DFT results

| crystal | symmetry | system | functional | remark | result | observed |
|---|---|---|---|---|---|---|
| Rb3V2Cl9 | P63/mmc | - | r2SCAN + spin-orbit coupling | - | magnetization due to electron spin 0.13 T | - |
| La4Al6O15 | C2/c | - | r2SCAN meta-GGA | - | elastic stiffness constant C46 14.4 GPa | - |
| Ga2PSb | P-4m2 | - | DFT (PBEsol) | - | lowest q = 0 optical phonon frequency ν_opt (minus sign if imaginary) 65.31 cm^-1; κ_l,avg (300 K) 22.86 W/(m K); basal-plane (⊥ c) lattice thermal conductivity at room temperature 24.16 W/(m K); lattice thermal conductivity parallel to c (300 K) 20.25 W/(m K); directionally averaged lattice thermal conductivity at room temperature without isotope scattering 23.51 W/(m K) | - |
| Fe5Al | P4/mmm | - | r2SCAN meta-GGA | - | ρ_calc 7.05 g/cc | - |
| Fr2NaCaF6 | Fm-3m | - | r2SCAN meta-GGA | - | ΔE_f -3.0 eV per atom | - |
| stannite Cu2CdSnSe4 | I-42m | Mn on Sn's site | r2SCAN with HSE06 band edges | further charges may be stable | transition level ε(2-/-) measured from the VBM 0.41 eV; transition level ε(2-/-) measured down from the CBM 0.19 eV | - |
| K2WO4 | C2/m | - | r2SCAN meta-GGA | - | energy above hull (E_hull) 0.0 meV per atom; cohesion energy 5.38 eV per atom; ρ_calc 4.24 g/cc; formation enthalpy with spin-orbit coupling -2.366 eV per atom | density = 4.208 g/cm³ (monoclinic), formation enthalpy = -1510.3 kJ/mol |
| SrYMnS4 | P-1 | - | r2SCAN meta-GGA | - | elastic stiffness constant C11 78.4 GPa; elastic stiffness constant C12 19.2 GPa; elastic stiffness constant C13 26.9 GPa; elastic stiffness constant C22 84.2 GPa; elastic stiffness constant C23 24.6 GPa; elastic stiffness constant C33 96.1 GPa | - |